First-principles data

compound	symmetry	functional	result
Ba4Po3S	Pm-3m	DFT (PBEsol)	cell volume (Z = 1) 332.2 Å³
NbCuSn	P6$_{3}$/mmc	r²SCAN-L	conventional cell volume 102.8 Å³; number of formula units Z 2; volume per atom 17.14 Å³